According to r2SCAN, Ca2HfTaSb4 [P2/m] has an average DOS within approximately ±0.2 eV of the Fermi level of 0.451 states/eV per atom.
According to r2SCAN+U, kagome-staircase manganese orthovanadate has a phonon free energy at 50 K of 68 meV/atom, a phonon free energy at 100 K of 66 meV/atom, a phonon free energy at 200 K of 57 meV/atom, a phonon free energy at 298 K of 41 meV/atom, a phonon free energy at 600 K of -46 meV/atom and a phonon free energy at 1000 K of -215 meV/atom.
At the r2SCAN+rVV10 level, bismuth telluroiodide [P3m1] shows an rms thermal displacement of Bi atoms parallel to c at 298 K of 0.154 Å, a square root of the mean-square displacement (MSD) of Bi along an axis normal to c at 298 K of 0.121 Å, an rms thermal displacement of Te atoms parallel to c at 298 K of 0.138 Å, a square root of the mean-square displacement (MSD) of Te along an axis normal to c at 298 K of 0.127 Å, an rms thermal displacement of I atoms parallel to c at 298 K of 0.140 Å and a square root of the mean-square displacement (MSD) of I along an axis normal to c at 298 K of 0.144 Å.
According to r2SCAN+U, PbNiSi2O6 [C2/c] has a conduction-band density-of-states effective mass of 12 m0, a CB effective density of states at 300 K of 1e+21 cm⁻³, a separation between the lowest conduction band and the next one of the same spin of 0.00 eV, a hole effective mass of 1.8 m0, a valence-band density-of-states effective mass of 3.1 m0 and an effective density of states in the valence band at 300 K of 1.4e+20 cm⁻³.
At the r2SCAN+rVV10 level, C26H46O4 [P-1] shows a V/N of 8 Å3/atom.
At the optB88-vdW level, Na2ZnGeSe4 [Pc] shows an electron band mass of 0.23 m0.
According to r2SCAN+rVV10, Bi4Te3Se3 [Cm] has a K_0 of 30 GPa.
According to r2SCAN, LaMn4Si2 [P42/mnm] has a n(La 5d) per atom summed over filled states of 2.5, a mean energy of the filled lanthanum 5d states measured from the Fermi level of -2.55 eV, a n(La 4f) per atom summed over filled states of 0.2, a mean energy of the filled lanthanum 4f states measured from the Fermi level of -1.86 eV, a n(Mn 3d) per atom summed over filled states of 5.6 and a mean energy of the filled manganese 3d states measured from the Fermi level of -3.28 eV.